Simulation summary

| Compound | Space group | System | Method | Remark | Result |
|---|---|---|---|---|---|
| MnTaO4 | C2/m, #12 | - | r2SCAN+U | - | average on-site IFC (Mn) 297 N/m; average on-site IFC (Ta) 576 N/m; average on-site IFC (O) 238 N/m |
| CsGaNpBr6 | P312 | - | r2SCAN+U | - | ΔE_hull 170 meV atom⁻¹; calculated density 3.83 g/cc |
| ordered Ba0.25Ca0.75O | Cmmm, #65 | - | HSE | doubtful: it includes the strain energy of another functional's geometry | heat of formation -2.82 eV per atom |
| Cs2Ho2HfTe6 | C2/m | - | r2SCAN+rVV10 | - | nearest-neighbour bond length d(Hf–Te) 2.91 Å; nearest-neighbour bond length d(Ho–Te) 3.05 Å; nearest-neighbour bond length d(Cs–Te) 3.75 Å |
| Zn5Te4S | Imm2 | Li on Zn's site, site 2a at 0 0 0, in the growth that favours it most | r2SCAN+rVV10 with HSE06 band edges | - | charge-state 0 formation energy (E_F at the VB maximum) 0.44 eV; charge-state -1 formation energy (E_F at the VB maximum) 0.49 eV |
| AgFeS2 | I-4 | - | HSE | - | lowest zone-center optical phonon frequency (negative if imaginary) 42.26 cm⁻¹ |
| Co4InO8 | C2/m, #12 | - | r2SCAN+U | - | B/G 1.80; longitudinal sound velocity 6.51 km s⁻¹; shear-wave speed c_s 3.68 km s⁻¹; v_m 4.09 km s⁻¹; Debye characteristic temperature 553 K; theoretical minimum κ_L 1.6 W m⁻¹ K⁻¹ |
| Ti3NbPd8 | Immm, #71 | - | r²SCAN | - | calculated density 9.772 g/cc; average nearest-neighbor distance 2.680 Å; lattice parameter along the a axis 4.654 Å; b 8.552 Å; length of lattice vector c 9.290 Å; avg. distance from Nb to its 10 NNs 2.743 Å |
| YZn2Al | Cmcm, #63 | - | r²SCAN | - | ε″ (interband, 3 eV) 14; ε″ (interband, 5 eV) 7.6 |
| FeAs | P63/mmc | - | r2SCAN + SOC | - | E_MAE 0.28 meV per magnetic atom |
| ScP contact to α-Ga2O3(11-20) | - | - | r²SCAN | - | areal energy density of the interface -2.77 J/m2 |
| KTl8YTe6 | I4/m | - | HSE | - | theoretical minimum direct band gap 1.06 eV |
| La2Pd4Ga3Bi | P-4m2, #115 | - | r²SCAN | - | Fermi-level DOS projected onto La 5d orbitals (per eV per La atom) 0.82; Fermi-level DOS projected onto La 4f orbitals (per eV per La atom) 0.080; Fermi-level DOS projected onto Pd 4d orbitals (per eV per Pd atom) 0.24; Fermi-level DOS projected onto Ga 4s orbitals (per eV per Ga atom) 0.070; Fermi-level DOS projected onto Ga 4p orbitals (per eV per Ga atom) 0.63; Fermi-level DOS projected onto Bi 6s orbitals (per eV per Bi atom) 0.038 |
| Cd2MnSbO6 | C2/m, #12 | - | r2SCAN+U | - | 5p orbital population per Sb atom (occupied states) 1.1; antimony 5p band centre (filled states only, valence band top at zero) -4.98 eV; 2p orbital population per O atom (occupied states) 5.2; oxygen 2p band centre (filled states only, valence band top at zero) -2.69 eV |
| Sr4SbP2 | I-42d, #122 | - | r2SCAN+rVV10 | - | volume-normalized absorption cross section of a small nanosphere in water (400–700 nm) 4.8 μm²/μm³; volume-normalized absorption cross section of a small nanosphere in water (700–1350 nm) 12 μm²/μm³ |
| Cs2Mg3S4 | Ibam, #72 | - | HSE | - | theoretical minimum direct band gap 4.58 eV; theoretical energy gap including spin-orbit interaction 4.53 eV |
| BeCrSnF6 | P1, #1 | - | r2SCAN+U+rVV10 | - | hole effective mass at 23° from [11−1] 19 m0; hole effective mass at 3° from [1−11] 30 m0 |
| Ba2GaAsP | Pmmn | - | SevenNet-0 (machine-learned potential) | without LO-TO splitting | highest optical phonon frequency at Γ 211 cm⁻¹ |
| amorphous Ti43Zr30Si27 | - | - | r²SCAN | a learned potential made the glass; this method failed its lab check | κ_tot(300 K) 4.29 W m⁻¹ K⁻¹; electron thermal conductivity at room temperature 3.68 W m⁻¹ K⁻¹; phonon thermal conductivity at room temperature 0.61 W m⁻¹ K⁻¹ |
| hexagonal elpasolite Cs2NaGaF6 | - | - | r²SCAN | - | ΔE_hull 0.0 meV atom⁻¹; cohesive energy of the solid 4.13 eV per atom; calculated density 4.65 g/cc |
| MgSe2 | Pnnm, #58 | - | LDA | - | volume 22.1 A^3/atom |
| ordered IrIn0.5Ga0.5 | P4/mmm, #123 | - | GGA-PBEsol | - | θ_D from the mean sound velocity 304.8 K |
| U6Mn | I4/mcm, #140 | - | r²SCAN | - | main component V_zz of the EFG tensor at Mn -6.16 ×10²¹ V/m²; Mn quadrupolar asymmetry parameter η_Q 0.00; magnitude of e²qQ/h at the Mn site 49.2 MHz; highest NQR transition frequency for Mn 14.7 MHz |
| ordered AuGaSe0.5S1.5 | C2, #5 | - | r²SCAN | - | highest frozen-ion linear electro-optic coefficient 2.52 pm/V |